DFT results

RbAg2SbS4 [P3221, trigonal] was studied in rev-vdW-DF2, where its cell volume equals 638.2 Å³ and its number of atoms in the cell equals 24.
Zr2TiN2 [Immm, orthorhombic] was studied in r²SCAN, where its unit cell volume (10 atoms) equals 133.9 Å³.
Within r²SCAN, scheelite-type lutetium orthovanadate [I41/a, tetragonal] is found to have a unit cell volume (Z = 4) of 271.4 Å³.
Within rVV10, selenium disulfide [P1, triclinic] (remark: doubtful: it relaxed to a cell whose proportions differ from the given one's by over 8%) is found to have a cell volume V of 162.5 Å³ and a number of formula units Z of 2.
Al5PAs3Sb [Cm, monoclinic] was studied in GGA-PBEsol, where its cell volume V equals 470.9 Å³ and its number of formula units Z equals 2.
Within BEEF-vdW, SrMg3SiN4 [I41/a] is found to have a cell volume V of 1852 Å³, a number of atoms in the cell of 144 and a volume per atom of 12.86 Å³.
TaHf2W3 [P4/mmm, tetragonal] was studied in OFR2, where its volume of the conventional unit cell equals 105.2 Å³ and its number of formula units Z equals 1.
NaGeP [R3m, rhombohedral] was studied in MS1, where its cell volume V (hexagonal axes, Z = 3) equals 194.8 Å³.
Rb2PuSe3 [C2/m, monoclinic] was studied in r2SCAN+rVV10, where its volume of the unit cell (24 atoms) equals 791.5 Å³.
Cs4AuI3 [Pm-3m, cubic] was studied in GGA-PBE, where its volume of the unit cell (8 atoms) equals 470.8 Å³.
Within r²SCAN, Pr2Ni7 [R-3m, rhombohedral] is found to have a cell volume (hexagonal axes, 54 atoms) of 787.9 Å³.
ZnGePAs [R3m, rhombohedral] was studied in GGA-PBE, where its unit-cell volume (hexagonal axes, 12 atoms) equals 267.1 Å³.
Within r²SCAN, ZrNi2In5 [I4/mmm] is found to have a unit-cell volume of 299.0 Å³, a number of formula units Z of 2 and a volume per atom of 18.69 Å³.
Within HSE, Zn4TaNbN6 [C2, monoclinic] is found to have a volume of the unit cell of 298.3 Å³, a number of formula units Z of 2 and a volume per atom of 12.43 Å³.
Cd2Zn2S3Se [Cmm2, orthorhombic] was studied in HSE, where its unit cell volume (16 atoms) equals 374.2 Å³ and its volume per atom equals 23.39 Å³.
Ti5In4Al [P4/mmm] was studied in PET-OMAD-S (machine-learned potential), where its unit cell volume (10 atoms) equals 178.9 Å³.
Within RPBE, bcc barium metal is found to have a volume of the unit cell (2 atoms) of 117.2 Å³.
Within PET-MAD-S 1.6 (machine-learned potential), Pb2SSe [P4/nmm, tetragonal] is found to have a unit cell volume of 225.3 Å³ and a number of formula units Z of 2.
AlGaN2 [P3m1, trigonal] was studied in GGA-PBE, where its volume of the conventional unit cell (4 atoms) equals 44.80 Å³.
BaAuUTe3 [Cmcm] was studied in r2SCAN+rVV10, where its unit cell volume equals 783.6 Å³ and its number of formula units Z equals 4.
tantalum monoboride [Pnma, orthorhombic] was studied in MS-B86bl, where its volume of the unit cell equals 89.77 Å³ and its number of formula units Z equals 4.
Within WC, Y3AlSb4 [R3m, rhombohedral] is found to have a cell volume V (hexagonal axes) of 894.0 Å³ and a number of atoms in the cell of 24.
Within r2SCAN+rVV10, Mg4Al [Immm] is found to have a unit cell volume of 210.2 Å³ and a number of atoms in the cell of 10.
Ca2Hg5In [Pmmn, orthorhombic] was studied in r2SCAN+rVV10, where its unit-cell volume equals 385.3 Å³ and its number of formula units Z equals 2.
WReSi4 [Cmmm, orthorhombic] was studied in r²SCAN, where its conventional cell volume (Z = 2) equals 158.6 Å³.
Within r²SCAN, sodium lutetium fluoride [I41/amd, tetragonal] is found to have a volume of the unit cell (Z = 4) of 301.0 Å³.
Within r2SCAN+rVV10, Cu3Se2S6 [R-3] is found to have a cell volume V (hexagonal axes) of 597.6 Å³ and a number of atoms in the cell of 33.
Within TM, GaAl4AsSb4 [R3m, rhombohedral] is found to have a unit cell volume (hexagonal axes) of 830.8 Å³ and a number of atoms in the cell of 30.
Within r²SCAN, LaSnBi [Cmcm, orthorhombic] is found to have a cell volume (12 atoms) of 379.6 Å³.
Ba2TiSnO6 [Fm-3m, cubic] was studied in MACE-MPA-0+D3(BJ) (machine-learned potential), where its unit-cell volume equals 539.8 Å³ and its number of formula units Z equals 4.
Within PET-MAD-S 1.6 (machine-learned potential), Ti8Ta6Al [R-3, rhombohedral] is found to have a conventional cell volume (hexagonal axes, 45 atoms) of 789.6 Å³ and a volume per atom of 17.55 Å³.
Within RPBE, CsCuZrS3 [Cmcm, orthorhombic] is found to have a cell volume V (Z = 4) of 618.2 Å³.